First-principles data

Compound; Symmetry; Theory; Real part ε1 of the complex permittivity for 633 nm light; Im(ε) at 633 nm
hexagonal CsMo3Se3; P6_3/m, no. 176; r2SCAN+rVV10; 14; 2.3
rhombohedral Ti2NbC; R-3m, no. 166; r2SCAN; 1.3; 17
trigonal La2MgGa6; P-3m1, no. 164; r2SCAN; -3.9; 31
rhombohedral Sc4Pd2CuZn; R-3m, no. 166; r2SCAN; -3.8; 6.1